Calculations on PdGaF₇ (space group C2) with r²SCAN+rVV10 yield a calculated least direct gap of 1.21 eV. Calculations on Pb₄AsSbBr₂ (space group P2/m) with PBEsol yield a calculated band gap of 0.00 eV. With PET-MAD-S 1.6 (machine-learned potential), we obtain for ScRh3B2 (space group P6/mmm) an elastic constant C44 of 112.8 GPa, a Poisson's ratio (Hill average) of 0.305, a longitudinal speed of sound in a polycrystal of 6.494 km/s, a transverse speed of sound in a polycrystal of 3.437 km/s and an elastic Debye temperature of 492.4 K. With LDA, we obtain for a neutral tin antisite on the lead site (site 1 of 2) in Pb₃SnS₄ (space group R3̄m) (32-atom simulation cell, with respect to the elemental phases) (remark: doubtful: it includes the strain energy of another functional's geometry) a formation energy of 0.20 eV. Calculations on holes in K3AlF6 (space group Fm-3m) with HSE06+SOC (remark: The holes are so heavy that they may hop rather than move in bands, which the calculation assumes) yield a Seebeck coefficient at 300 K (doping 1e+18 per cm³) of 849 μV/K, a Seebeck coefficient at 300 K (doping 1e+19 per cm³) of 651 μV/K, a Seebeck coefficient at 300 K (doping 1e+20 per cm³) of 452 μV/K and a Seebeck coefficient at 300 K (doping 1e+21 per cm³) of 254 μV/K. With r2SCAN, we obtain for MgIr₄Ge₆ (space group I4̄2m) a unscreened plasma energy of free electrons of 3.11 eV, a least unscreened plasma energy over polarisations of 1.61 eV, a lowest plasmon of 19.93 eV, a sunlight absorbed by an opaque piece of 56 %, a daylight through a 10 nm film of 34 % and a width of hyperbolic range of 0.00 eV. With r2SCAN, we obtain for Ba₂AgF₈ (space group Immm) (T = 300 K) a median free path (heat carriers) of 5.3 nm, a median speed (heat carriers) of 1.8 km/s and a median lifetime (heat carriers) of 2.8 ps. With HSE06+SOC, we obtain for hole carriers in SrTi(PO₄)₂ (space group C2/c) a Seebeck coefficient at 900 K (doping 1e+18 per cm³) of 842 μV/K, a Seebeck coefficient at 900 K (doping 1e+19 per cm³) of 643 μV/K, a Seebeck coefficient at 900 K (doping 1e+20 per cm³) of 445 μV/K and a Seebeck coefficient at 900 K (doping 1e+21 per cm³) of 246 μV/K. Calculations on LAMOX (space group P1) with r2SCAN yield an electronic permittivity of 4.28, an ionic permittivity of 16.3, a refractive index of 2.07, a birefringence of 0.097, a reflectance below the gap of 0.121 and an electronic polarisability of 23.4 Å³ per formula unit. Calculations on RbBa₃BiO₆ (space group R3̄c) with r²SCAN+SOC yield a valence spin splitting of 0.00 meV, a valence spin splitting coefficient α of 0.00 eV Å, a conduction spin splitting of 0.00 meV and a conduction spin splitting coefficient α of 0.00 eV Å. With r2SCAN, we obtain for La8CuSi2 (space group C2/m) an electrons per atom (filled shells, La 5d) of 2.3, a band centre from the Fermi level (filled shells, La 5d) of -1.42 eV, an electrons per atom (filled shells, La 4f) of 0.1, a band centre from the Fermi level (filled shells, La 4f) of -1.09 eV, an electrons per atom (filled shells, Cu 3d) of 9.6 and a band centre from the Fermi level (filled shells, Cu 3d) of -3.36 eV. With HSE06, we obtain for InGaSb₂(112) [zincblende (110)] with a CdSnAs₂(110) overlayer, lattice match 2 (remark: not checked against measurements) a valence offset (film less substrate) of -0.60 eV and a conduction offset (film less substrate) of -0.52 eV. Calculations on YCoSn₂ (space group P1̄) with r2SCAN yield a resistivity times mean free path along worst axis of 87.8 ×10⁻¹⁶ Ω m². Calculations on CsRbCaBrI₃ (space group Imm2) (constrained to the CsRbCaClI₃ lattice) with MS2 yield a calculated smallest direct gap of 4.663 eV. With r2SCAN, we obtain for Zr₂TiInN (space group P4/mmm) a volume of 17.2 Å³/atom. With r2SCAN, we obtain for Y₃CuGe₃ (space group C2/m) an electrons per atom (filled shells, Ge 4p) of 3.1 and a band centre from the Fermi level (filled shells, Ge 4p) of -2.81 eV.